Simulation summary

BaPt6B2 (P6/mmm)
functional: r²SCAN
interband ε2 (3 eV): 13
interband ε2 (5 eV): 6.6